DFT results

- crystalline AlV/zirconia stack, with 7 interfacial O atoms per nm²: r2SCAN with HSE06 band edges (remark: a learned potential made the glass; doubtful) hole barrier 4.14 eV
- Y2Cu2GeSi (space group P-6m2): r²SCAN states at the Fermi level 0.35 per eV per atom
- CdWN2 (space group P63/mmc): r²SCAN elastic constant C33 304.4 GPa, elastic constant C44 40.05 GPa, Poisson's ratio (Hill average) 0.324, longitudinal speed of sound in a polycrystal 5.322 km/s, transverse speed of sound in a polycrystal 2.717 km/s, elastic Debye temperature 403.7 K
- BeS (space group P-3m1), (0001) plane strained biaxially by -2%: r2SCAN+D3(BJ) calculated smallest direct gap 5.345 eV
- P2Sr3 (space group I-42d), temp. 600 K: r2SCAN+rVV10 lattice thermal conductivity (a) 0.79 W/(m K), lattice thermal conductivity (b) 0.79 W/(m K), lattice thermal conductivity (c) 0.86 W/(m K)
- RhYZr2 (space group Immm): r²SCAN field gradient Vzz (Rh) -2.72 ×10²¹ V/m², field gradient's asymmetry (Rh) 0.90
- V4O5F7 (space group P1): r2SCAN+U volume 12.4 Å³ per atom
- zinc-blende CdTe (space group F-43m), Ag on Cd's site next to P on Te's site: HSE06 (remark: shallow levels aren't counted) highest stable charge 2 e, lowest stable charge -2 e
- B3 aluminum antimonide (110)/orthorhombic Si2CN4(100) stack: r2SCAN+rVV10 with HSE06 band edges valence offset (film less substrate) 1.75 eV, conduction offset (film less substrate) -2.47 eV
- Lu2O5Zr (space group Cmcm): r²SCAN volume 14.9 Å³ per atom
- LiRuSiV (space group F-43m): LDA formation energy -0.54 eV per atom
- 2D heterostructure ZnPS3/tin disulfide: r2SCAN+rVV10 with HSE06 band edges electron barrier from the lower sheet into the upper 1.61 eV